Calculations on ordered Ta₀.₂₅Nb₀.₇₅N in Cm, no. 8 with HSE06 yield a conventional cell volume (16 atoms) of 170.7 Å³.
With HSE06, we obtain for La3ThW6O24 in P-1 a volume of the conventional unit cell of 1025 Å³ and a number of formula units Z of 2.